First-principles data

Task: estimate the GW (G0W0@HSE06) result for trigonal ZnO in #156 (biaxially strained by +2.4% in the (0001) plane, cell otherwise fixed).
Answer: computed band gap 2.8 eV
As measured, unstrained ZnO (P63mc) has a band gap of 3.2 eV (bulk).

Task: estimate the r²SCAN with spin–orbit coupling result for ZrCoPdAl in F-43m.
Answer: orbital moments (spins along c, Co) 0.052 μB, orbital moments (spins along c, Pd) 0.007 μB, orbital moments (spins along a, Co) 0.053 μB and orbital moments (spins along a, Pd) -0.001 μB

Q: What does MACE-MPA-0 (machine-learned potential) give for tetragonal Pt₄GeSi in #123?
A: The energy of formation is -0.6 eV per atom.

Q: What does DFT-HSE06 give for tetragonal Ba₃Mo₂O₇ in #139?
A: The volume is 15 Å³ per atom.

Task: estimate the DFT-r2SCAN result for La substituting for Sr in Sr3ScRhO6 in R-3c (1 in 12).
Answer: substitution energy 0.0 eV

Q: What does r²SCAN+rVV10 shifted to the HSE06 gap give for triclinic C₁₂H₁₀Br₃N₃O₂ in #2?
A: The refractive index at 589 nm (at 14° from a) is 1.69, the refractive index at 589 nm (at 41° from c) is 2.53 and the refractive index at 589 nm (at 39° from b) is 2.18.

Q: What does DFT-r2SCAN give for Heusler Rh₂MnGe in #225?
A: The highest phonon frequency is 267 cm-1, the mean phonon frequency is 175 cm-1, the Debye temperature of the mean phonon frequency is 335 K, the widest phonon gap is 39 cm-1, the zero point energy is 32.5 meV/atom and the isochoric specific heat at 298 K is 0.281 J/(g K).

Q: What does DFT-r2SCAN give for a monoclinic Ba₂MgO₃(001) slab in #15?
A: The surface energy is 0.8 J/m².

Task: estimate the DFT-r2SCAN result for trigonal Li₃Ta₂BiO₉ in #164.
Answer: mean electron mass 0.52 electron masses

Q: What does DFT-r2SCAN give for monoclinic As₂Te₂O₉ in #9?
A: The bulk modulus is 52 GPa.

Task: estimate the HSE06 with spin–orbit coupling result for In0.8125Ga0.1875As/Al0.5625Ga0.4375As0.375Sb0.625 on InP(001).
Answer: electron barrier from the first layer into the second 1.16 eV, hole barrier from the first layer into the second -0.213 eV, computed first layer's gap 0.421 eV and computed second layer's gap 1.37 eV

Q: What does DFT-r2SCAN give for monoclinic Y₅AgS₄ in #12?
A: The reflectance (450 nm) is 41 %, the reflectance (550 nm) is 55 %, the reflectance (633 nm) is 60 % and the reflectance (650 nm) is 61 %.

Task: estimate the DFT-r2SCAN result for tetragonal Th₃Am₂O₉ in #119.
Answer: effective density of valence states at 300 K 2.4e+20 per cm³, distance to the next valence band of its spin 0.00 eV and distance to the valence top of the other spin 2.15 eV

Task: estimate the r²SCAN+rVV10 result for Ti3ZrO in Pm-3m.
Answer: energy of formation -1.2 eV per atom

Q: What does DFT-PBEsol give for rhombohedral NaRhF₆ in #148 (biaxially strained by -0.8% in the (0001) plane) (remark: without LO-TO splitting)?
A: The top optical phonon is 641 cm⁻¹.

Q: What does DFT-r2SCAN give for monoclinic Hf₃TiSi₄ in #6?
A: The computed band gap with spin-orbit coupling is 0.00 eV.

Task: estimate the DD-r²SCANH with spin-orbit coupling result for tetragonal Al₂CTe in #122.
Answer: computed band gap 1.5 eV

Task: estimate the r²SCAN+rVV10 result for monoclinic Ba₂GaAsO in #11 (at T = 600 K).
Answer: median free path (heat carriers) 5.8 nm, median speed (heat carriers) 1.8 km/s and median lifetime (heat carriers) 2.9 ps

Task: estimate the r²SCAN+rVV10 result for tetragonal KNa₂At₃ in #139.
Answer: volume 40 Å³ per atom

Task: estimate the r²SCAN+rVV10 result for tetragonal Fr₂AgBr₄ in #139.
Answer: plasma frequency 1.63 eV, rms Fermi velocity 2.90 ×10⁵ m/s, resistivity times mean free path 61.5 ×10⁻¹⁶ Ω m², lowest plasma frequency 0.35 eV, highest plasma frequency 1.98 eV and resistivity times mean free path along best axis 42.0 ×10⁻¹⁶ Ω m²

Task: estimate the DFT-r2SCAN result for monoclinic Mg₂Ag₂Au₃ in #12.
Answer: energy of formation -0.3 eV per atom

Task: estimate the r²SCAN shifted to the HSE06 gap result for rhombohedral MgIn₂IrO₆ in #146.
Answer: computed onset above band gap 0.12 eV, onset of direct absorption at 10 per μm 1.76 eV and efficiency of an ideal solar cell 0.5 μm thick by direct absorption 25.0 %

Q: What does DFT-r2SCAN give for the (P_Si + Siᵢ) complex in diamond cubic Si (remark: the host may rearrange around P_Si–Si_i(+3); P_Si–Si_i(+1) has rearranged away from the named sites; at or just beyond a band edge in HSE06)?
A: The transition level above valence band (+3/+1) is -0.29 eV.

Q: What does DFT-r2SCAN give for Ca2SiN2 in Cmce?
A: The permittivity at 633 nm (ε1) is 5.5 and the permittivity at 633 nm (ε2) is 0.90.

Q: What does DFT-r2SCAN give for orthorhombic NiPt₃Cu₄ in #71?
A: The net moment is 0.0 μB per atom.

Task: estimate the DFT (LDA) result for tetragonal TaCu₂Al in #123.
Answer: lowest optical phonon at the zone centre (negative if imaginary) 134.6 cm⁻¹

Q: What does DFT-r2SCAN give for AcOBr in P4/nmm?
A: The electronic permittivity is 4.06, the ionic permittivity is 9.09, the refractive index is 2.02, the birefringence is 0.039, the reflectance below the gap is 0.113 and the electronic polarisability is 8.50 Å³ per formula unit.

Task: estimate the DFT-HSE06 result for rhombohedral K₃CeU₃Se₈ in #166.
Answer: computed gap of one spin 3.17 eV

Q: What does r²SCAN+rVV10 give for amorphous (SiO₂)₀.₄₈(PbO)₀.₅₂ (remark: a learned potential made the glass)?
A: The harmonic heat capacity (500 K) is 0.365 J/(g K) and the harmonic heat capacity (600 K) is 0.381 J/(g K).

Q: What does DFT-PBEsol give for monoclinic Au₃SiF₇ in #8 (lattice parameters set to Ag₃SiF₇ values)?
A: The density of states within about 0.4 eV of the Fermi level is 0.243 states/eV per atom.

Task: estimate the DFT-r2SCAN result for trigonal BaMg₂SbBi in #156.
Answer: bulk modulus 38 GPa

Task: estimate the DFT-r2SCAN result for monoclinic BaAgAl in #12.
Answer: elastic constant (C44) 18.3 GPa, elastic constant (C55) 4.8 GPa, elastic constant (C66) 20.5 GPa, elastic constant (C15) -4.9 GPa, elastic constant (C25) -5.7 GPa and elastic constant (C35) 2.9 GPa